Calculated properties

Formula; Symmetry; Method; Closest H–O contact distance [Å]; Closest C–H contact distance [Å]; Closest C–O contact distance [Å]; Closest O–N contact distance [Å]; Shortest C–C bond length [Å]
C11H11NO5; P-1; r2SCAN+rVV10; 0.97; 1.08; 1.22; 1.23; 1.33